1. rubidium chloride (RbCl) (R3m, no. 160): LDA volume of the conventional unit cell (hexagonal axes) 387.2 Å³, number of formula units Z 6
2. Pd5InSi (P4/mmm, no. 123): r²SCAN volume of the conventional unit cell 109.5 Å³, number of formula units Z 1, volume per atom 15.65 Å³
3. W3VSi8 (Cmmm): r²SCAN volume of the conventional unit cell 317.2 Å³, number of atoms in the cell 24
4. Al3InAsSb3 (Cm): GGA-PBEsol volume of the conventional unit cell (16 atoms) 460.7 Å³
5. In4P3Bi (P-43m): PET-OMAD-S (machine-learned potential) volume of the conventional unit cell (8 atoms) 225.0 Å³
6. cubic BaSnO3 (Pm-3m): HSE06 volume of the conventional unit cell 70.00 Å³, number of atoms in the cell 5
7. Li9Mg3Ir4 (Pm-3m, no. 221): r²SCAN volume of the conventional unit cell (Z = 1) 217.4 Å³
8. HgAu5Cu2 (I4/mmm, no. 139): r2SCAN+SOC volume of the conventional unit cell (16 atoms) 262.2 Å³
9. SrPt2 (Fd-3m): PET-OMat-S (machine-learned potential) volume of the conventional unit cell (Z = 8) 488.6 Å³, volume per atom 20.36 Å³
10. CrFeCoGe (I-4m2, no. 119): r²SCAN volume of the conventional unit cell 94.40 Å³, number of atoms in the cell 8
11. Hg3BeSeTe3 (Pmm2, no. 25): r2SCAN+SOC volume of the conventional unit cell 241.0 Å³, number of atoms in the cell 8
12. CaCu3Cr2Sb2O12 (Pn-3, no. 201): r2SCAN+U volume of the conventional unit cell 415.6 Å³, number of atoms in the cell 40